Q: What does DFT-HSE06 give for AlIn$_{2}$GaTeSeS$_{2}$ (Pm) (remark: doubtful: it includes the strain energy of another functional's geometry)?
A: The ΔE$_{mix}$ vs. Pm In$_{3}$GaTeSeS$_{2}$ and Pm Al$_{3}$GaTeSeS$_{2}$ is 26.83 meV per atom.